Calculated properties

| Crystal | Space group | Case | Method | Remark | Result |
|---|---|---|---|---|---|
| Pb2AuI7 | P-1 | electrons | HSE06 + SOC | - | Seebeck coefficient at 300 K (doping 1e+18 per cm³) -635 μV/K; Seebeck coefficient at 300 K (doping 1e+19 per cm³) -437 μV/K; Seebeck coefficient at 300 K (doping 1e+20 per cm³) -243 μV/K; Seebeck coefficient at 300 K (doping 1e+21 per cm³) -65 μV/K |
| Rb₂Te₂Se₃ | C2/m | - | r²SCAN+rVV10 | - | electrons per atom (filled shells, Rb 4p) 6.0; band centre from the Fermi level (filled shells, Rb 4p) -11.34 eV; electrons per atom (filled shells, Te 5s) 1.9; band centre from the Fermi level (filled shells, Te 5s) -11.80 eV; electrons per atom (filled shells, Te 5p) 3.8; band centre from the Fermi level (filled shells, Te 5p) -3.67 eV |
| C16H12N6O2 | P21/c | - | r²SCAN+rVV10 | - | energy above hull 301 meV/atom; cohesive energy 5.17 eV/atom; density 1.57 g/cm³ |
| Ti₃Ni₂Cu | Cmmm | - | DFT (r2SCAN) | - | states at the Fermi level 1.03 per eV per atom |
| CuCoBr4 | P2/m | - | DFT (r2SCAN) | - | density 4.77 g/cm³; energy above competing phases 27 meV/atom; cohesive energy 2.84 eV/atom |
| BaCu₂CrS₄ | I222 | - | r²SCAN + SOC | - | orbital moments (spins along b, Cr) -0.021 μB |
| CdNbPt₂ | P4/mmm | fixed MgNbPt₂ cell | DFT (LDA) | doubtful | mean Fermi velocity 5.775 10⁵ m/s |
| WRu2Be | Fm-3m | - | DFT (r2SCAN) | - | states at the Fermi level per eV per atom of its element (W 5d) 0.16; states at the Fermi level per eV per atom of its element (Ru 4d) 0.083 |